DFT results

Sr2Pd4AgIn3 in P-4m2 by r2SCAN -> absorptive part of the interband relative permittivity at 0.5 eV 72, absorptive part of the interband relative permittivity at 0.75 eV 46, absorptive part of the interband relative permittivity at 1 eV 34, absorptive part of the interband relative permittivity at 1.25 eV 21, absorptive part of the interband relative permittivity at 1.5 eV 14, absorptive part of the interband relative permittivity at 2 eV 7.4
C3H4CuN3S in P21/c by r2SCAN+rVV10 -> average Cu vibrational frequency ω_av 126 cm⁻¹, average C vibrational frequency ω_av 844 cm⁻¹, average N vibrational frequency ω_av 751 cm⁻¹, average H vibrational frequency ω_av 1657 cm⁻¹, average S vibrational frequency ω_av 290 cm⁻¹
HoNi2Si2 in I4/mmm by r2SCAN -> shear modulus G 77.9 GPa, tensile modulus 199 GPa, Poisson's ratio 0.28, mass density 7.70 g/cc, B 150 GPa, universal anisotropy factor A_U 0.18
TlTbSe2 in R-3m, electrons by r2SCAN with spin–orbit coupling -> maximum S²σ/τ at 300 K 29 ×10¹⁰ W/(m K² s), maximum S²σ/τ at 600 K 74 ×10¹⁰ W/(m K² s), maximum S²σ/τ at 900 K 110 ×10¹⁰ W/(m K² s)
amorphous In41Sn30Mg17Ge12 oxide by r2SCAN with HSE06's shift (remark: a learned potential made the glass) -> optical constant n at 633 nm 2.009
ScMgCu4In2 in P4/mmm by r2SCAN -> absorptive part of the interband relative permittivity at 3 eV 14, absorptive part of the interband relative permittivity at 5 eV 7.1
a-Ge0.07Se0.86S0.07 by r2SCAN with HSE06's shift (remark: a learned potential made the glass) -> optical constant n at 1550 nm 2.589
film of Pd2Ge(10-10) on calcium fluoride (111) by r2SCAN+rVV10 with HSE06 band edges (remark: this method failed a lab check: a barrier's change between two metals on one substrate) -> Schottky barrier height for electrons 4.05 eV, Schottky barrier height for holes 5.44 eV